Computed values

Compound	Symmetry	Functional	Result
Hf6Al2CN	C2/m	DFT-r2SCAN	unit cell volume (Z = 2) 339.0 Å³; volume per atom 16.95 Å³
Nb2TaMo	Fm-3m	BLYP	unit cell volume 290.1 Å³; number of atoms in the cell 16; volume per atom 18.13 Å³